Calculated properties

| compound | symmetry | theory | result |
|---|---|---|---|
| Cu2SiSe3 | Cc, monoclinic | r²SCAN+rVV10 | net moment per formula unit 0.00 μB |
| Fe7Si4O16 | P21/c, monoclinic | r²SCAN | total magnetic moment 0.00 μB per formula unit |